Calculated properties

r²SCAN run on Y2InGe2 [P4/mbm] finished: number of electrons in occupied 4s states per Ge atom = 1.3, occupied Ge 4s band centre relative to EF = -8.99 eV, number of electrons in occupied 4p states per Ge atom = 2.9, occupied Ge 4p band centre relative to EF = -3.12 eV